r2SCAN meta-GGA gives LuAg5F8 [I-4] an electron mass (in the ab plane) of 0.51 m_e and an electron mass (along c) of 0.45 m_e.
r2SCAN+rVV10 predicts that RbCoZrSe3 [P2_1/m] has an electron mass (along b) of 0.31 m_e, an electron mass (at 17° from the normal to the bc plane) of 0.98 m_e and an electron mass (at 17° from c) of 3.2 m_e.
r2SCAN+U gives Sr2CoSbO6 [I4/mmm] an electron mass (in the ab plane) of 17 m_e and an electron mass (along c) of 5.0 m_e.
r2SCAN+rVV10 gives C3H10CdCl3N [Pnma] an electron mass (along b) of 0.69 m_e, an electron mass (along a) of 0.90 m_e and an electron mass (along c) of 1.1 m_e.
r2SCAN meta-GGA gives KNa4GaO4 [Pbca] an electron mass (along c) of 0.39 m_e, an electron mass (along a) of 0.39 m_e and an electron mass (along b) of 0.41 m_e.
r2SCAN+rVV10 predicts that RbK2SeF [P4/mmm] has an electron mass (in the ab plane) of 0.35 m_e and an electron mass (along c) of 0.27 m_e.
r2SCAN+U+rVV10 predicts that MoBr2Cl3 [P-1] has an electron mass (at 9° from [1−11]) of 1.3 m_e, an electron mass (at 14° from [1−1−1]) of 2.8 m_e and an electron mass (at 29° from the normal to the ac plane) of 13 m_e.
r2SCAN+U gives La4Co3FeO12 [P-1] an electron mass (along c) of 1.5 m_e, an electron mass (at 5° from [110]) of 11 m_e and an electron mass (at 4° from [1−10]) of 25 m_e.
r2SCAN meta-GGA gives RaLa2FeS5 [I4/mcm] an electron mass (in the ab plane) of 7.8 m_e and an electron mass (along c) of 3.7 m_e.
r2SCAN meta-GGA predicts that BaCaCuF6 [Imma] has an electron mass (along c) of 48 m_e.
r2SCAN+rVV10 gives BaAgCrTe3 [P2_1/m] an electron mass (along b) of 0.52 m_e, an electron mass (along c) of 0.68 m_e and an electron mass (normal to the bc plane) of 23 m_e.
r2SCAN meta-GGA predicts that Sr2CaUN4 [P2/m] has an electron mass (along b) of 2.1 m_e, an electron mass (at 4° from c) of 6.5 m_e and an electron mass (at 4° from the normal to the bc plane) of 32 m_e.
r2SCAN meta-GGA predicts that MgSeO3 (magnesium selenite) [Pnma] has an electron mass (along b) of 0.87 m_e, an electron mass (along a) of 1.9 m_e and an electron mass (along c) of 2.6 m_e.
r2SCAN+rVV10 gives C8H12FNO4S [P-1] an electron mass (at 3° from a) of 3.4 m_e and an electron mass (at 10° from [011]) of 28 m_e.
r2SCAN+U+rVV10 predicts that FeNpI6 [P-31m] has an electron mass (in the ab plane) of 10 m_e and an electron mass (along c) of 6.7 m_e.
r2SCAN meta-GGA predicts that Ag3MoO3F3 [R3] has an electron mass (in the ab plane) of 0.77 m_e and an electron mass (along c) of 19 m_e.
r2SCAN+rVV10 predicts that Cs2Cu2GeBr6 [C2/m] has an electron mass (along b) of 0.23 m_e, an electron mass (along c) of 0.23 m_e and an electron mass (normal to the bc plane) of 0.27 m_e.
r2SCAN+rVV10 gives CaAgBr4 [P2_1/c] an electron mass (along b) of 18 m_e, an electron mass (at 27° from the normal to the bc plane) of 30 m_e and an electron mass (at 2° from [10−1]) of 34 m_e.
r2SCAN+rVV10 predicts that C7H14N4O3 [P-1] has an electron mass (at 2° from [10−1]) of 1.1 m_e, an electron mass (at 5° from [101]) of 3.0 m_e and an electron mass (at 2° from the normal to the ac plane) of 34 m_e.
r2SCAN+rVV10 gives C2H7N5O4 [P2_1/c] an electron mass (at 9° from the normal to the ab plane) of 17 m_e and an electron mass (at 9° from a) of 34 m_e.
r2SCAN meta-GGA gives CsRbMoO4 [P2_1/m] an electron mass (along b) of 4.7 m_e, an electron mass (at 17° from the normal to the bc plane) of 6.9 m_e and an electron mass (at 17° from c) of 9.8 m_e.
r2SCAN+rVV10 predicts that Mo2Te3Se [P-6m2] has an electron mass (in the ab plane) of 0.45 m_e.
r2SCAN+rVV10 gives C14H14Cl2N2O4Zn [C2/c] an electron mass (at 15° from the normal to the bc plane) of 0.80 m_e, an electron mass (along b) of 1.5 m_e and an electron mass (at 15° from c) of 26 m_e.
r2SCAN+U+rVV10 predicts that Cs3BaMn2Br9 [P-3m1] has an electron mass (in the ab plane) of 0.50 m_e and an electron mass (along c) of 0.54 m_e.